DFT results

Calculations on F5 Mo1 Sn1 (C2/c) with r2SCAN+U yield a formation energy from the elements of -2.61 eV/atom.
With r2SCAN, we obtain for Hf3 N2 Ta1 (P-3m1) a formation energy from the elements of -1.29 eV/atom.
Calculations on Ir2 Mg1 Ta1 (P4/mmm) with optPBE-vdW yield a formation energy from the elements of -0.57 eV/atom.
Calculations on Cu3 La1 P2 (P-3m1) with HSE06 (remark: doubtful: it includes the strain energy of another functional's geometry) yield a formation energy from the elements of -0.71 eV/atom.
Calculations on Cu1 Fe1 S1 Te1 (P3m1) with r2SCAN yield a formation energy from the elements of -0.24 eV/atom.
With r2SCAN, we obtain for Hf3 N4 Zr1 (Pm-3m) a formation energy from the elements of -1.89 eV/atom.
Calculations on In3 Ir1 Rh2 Y3 (P-62m) with r2SCAN yield a formation energy from the elements of -0.81 eV/atom.
Calculations on Ag1 F2 O2 Ta1 (P2<sub>1</sub>/m) with r2SCAN yield a formation energy from the elements of -2.56 eV/atom.
With MACE-MPA-0 (machine-learned potential), we obtain for S1 Sn2 Te7 V2 (P3m1) (remark: doubtful: it includes the strain energy of another functional's geometry) a formation energy from the elements of -0.14 eV/atom.
Calculations on La4 Si3 (I-43d) with r2SCAN yield a formation energy from the elements of -0.76 eV/atom.
Calculations on Hf7 Mo9 Si8 (Pm) with r2SCAN yield a formation energy from the elements of -0.66 eV/atom.
Calculations on Ca3 S4 Sr1 (P4/mmm) with r2SCAN yield a formation energy from the elements of -2.44 eV/atom.
Calculations on Ca1 N1 Pd1 (P4<sub>2</sub>/mmc) with SevenNet-l3i5 (machine-learned potential) yield a formation energy from the elements of -0.57 eV/atom.
Calculations on Mo2CH (P-3m1) with r2SCAN yield a formation energy from the elements of 0.04 eV/atom.
Calculations on Mo2 Ni9 Ti1 (Fmmm) with PBEsol yield a formation energy from the elements of -0.24 eV/atom.
Calculations on Ge1 Li2 Mg1 S4 (I-4) with BLYP yield a formation energy from the elements of -1.15 eV/atom.
With r2SCAN, we obtain for Mn2 Mo1 (Fd-3m) a formation energy from the elements of 0.13 eV/atom.
With r2SCAN, we obtain for In4 Ni1 Pd2 Sr1 (R-3m) a formation energy from the elements of -0.47 eV/atom.
Calculations on Cu1 In3 Nd2 (P3m1) with r2SCAN yield a formation energy from the elements of -0.56 eV/atom.
With HSE06, we obtain for Nb3 Rh1 (Fm-3m) (remark: doubtful: it includes the strain energy of another functional's geometry) a formation energy from the elements of -0.29 eV/atom.
With r2SCAN+D3(BJ)-ATM, we obtain for Al4 N3 P1 (Cm) a formation energy from the elements of -1.13 eV/atom.
Calculations on Ba1 Bi1 O3 (R3) with r2SCAN yield a formation energy from the elements of -1.90 eV/atom.
With HSE06, we obtain for Fe2 Ge8 Mn1 Ni1 (Immm) (remark: doubtful: it includes the strain energy of another functional's geometry) a formation energy from the elements of 0.30 eV/atom.
Calculations on B2Se2ClF (Amm2) with LDA yield a formation energy from the elements of -0.85 eV/atom.
Calculations on Ca4 Ga2 Ir3 Ru1 Si2 (Fmm2) with PBEsol yield a formation energy from the elements of -0.67 eV/atom.
With r2SCAN+rVV10, we obtain for TiWS4 (P63/mmc) a formation energy from the elements of -1.18 eV/atom.
Calculations on Ba3 Ga2 Ni4 (C2/m) with r2SCAN yield a formation energy from the elements of -0.21 eV/atom.
Calculations on CoSnF<sub>6</sub>·6H<sub>2</sub>O (P-1) with r2SCAN+U+rVV10 yield a formation energy from the elements of -1.57 eV/atom.
Calculations on Cd1 Na1 P1 (P6<sub>3</sub>/mmc) with PBEsol+D3(BJ) (remark: doubtful: it relaxed to a cell whose proportions differ from the given one's by over 8%) yield a formation energy from the elements of -0.26 eV/atom.
Calculations on Ca11 F72 La1 Pd11 Y1 (P1) with r2SCAN yield a formation energy from the elements of -2.67 eV/atom.
Calculations on Ba3 Sn2 Sr3 Te8 (Pm) with r2SCAN yield a formation energy from the elements of -1.58 eV/atom.
With RPBE, we obtain for BeTe (F-43m) a formation energy from the elements of -0.36 eV/atom.